Simulation summary

Crystal, Space group, Method, Result
Ac2Sn2O7, Fd-3m, r²SCAN shifted to the HSE06 gap, static refractive index n(0) 1.97; ε_∞ 3.89; n(589 nm) 2.01; Abbe number 36; direct optical absorption onset E_onset at 1 μm⁻¹ 4.12 eV; theoretical absorption onset energy minus bandgap 0.22 eV
La2ScGaO6, P21/c, r²SCAN shifted to the HSE06 gap, static refractive index n(0) 2.05; ε_∞ 4.18; n(589 nm) 2.08; long-wavelength refractive-index anisotropy 0.029; birefringence (λ = 589 nm) 0.030; Abbe number 44
BaHgCr2O8, R-3, r²SCAN shifted to the HSE06 gap, static refractive index n(0) 2.17; ε_∞ 4.69; n(589 nm) 2.26; long-wavelength refractive-index anisotropy 0.042; birefringence (λ = 589 nm) 0.053; Abbe number 16
Mn3O4F2, C2/m, r²SCAN+U shifted to the HSE06 gap, static refractive index n(0) 2.40; ε_∞ 5.77; n(589 nm) 2.93; long-wavelength refractive-index anisotropy 0.146; birefringence (λ = 589 nm) 0.481; direct optical absorption onset E_onset at 1 μm⁻¹ 2.08 eV
Na2PbCoO4, I-4, r²SCAN+U shifted to the HSE06 gap, static refractive index n(0) 2.15; ε_∞ 4.63; n(589 nm) 2.33; long-wavelength refractive-index anisotropy 0.045; birefringence (λ = 589 nm) 0.438; direct optical absorption onset E_onset at 1 μm⁻¹ 1.24 eV
Li4ZnTeO6, C2, r²SCAN shifted to the HSE06 gap, static refractive index n(0) 1.80; ε_∞ 3.23; n(589 nm) 1.82; long-wavelength refractive-index anisotropy 0.022; birefringence (λ = 589 nm) 0.023; Abbe number 52
Ga2Te2S, Cc, r²SCAN+rVV10 shifted to the HSE06 gap, static refractive index n(0) 2.77; ε_∞ 7.65; n(589 nm) 3.07; long-wavelength refractive-index anisotropy 0.078; birefringence (λ = 589 nm) 0.141; direct optical absorption onset E_onset at 1 μm⁻¹ 2.55 eV
CsPbI2Br, I4/mcm, r²SCAN shifted to the HSE06 gap+SOC, static refractive index n(0) 2.35; ε_∞ 5.51; n(589 nm) 2.68; long-wavelength refractive-index anisotropy 0.187; birefringence (λ = 589 nm) 0.303; direct optical absorption onset E_onset at 1 μm⁻¹ 1.09 eV
C30H34P2S2, P1, r²SCAN+rVV10 shifted to the HSE06 gap, static refractive index n(0) 1.84; ε_∞ 3.38; n(589 nm) 1.95; long-wavelength refractive-index anisotropy 0.211; birefringence (λ = 589 nm) 0.376; Abbe number 5.0
C7H6N6O2, P-1, r²SCAN+rVV10 shifted to the HSE06 gap, static refractive index n(0) 1.84; ε_∞ 3.39; n(589 nm) 1.92; long-wavelength refractive-index anisotropy 0.526; birefringence (λ = 589 nm) 0.652; Abbe number 11
ScGeNbO6, P42nm, r²SCAN shifted to the HSE06 gap, static refractive index n(0) 2.13; ε_∞ 4.54; n(589 nm) 2.19; long-wavelength refractive-index anisotropy 0.107; birefringence (λ = 589 nm) 0.111; Abbe number 28
C18H15N3O4, P-1, r²SCAN+rVV10 shifted to the HSE06 gap, static refractive index n(0) 1.83; ε_∞ 3.34; n(589 nm) 1.89; long-wavelength refractive-index anisotropy 0.517; birefringence (λ = 589 nm) 0.606; Abbe number 15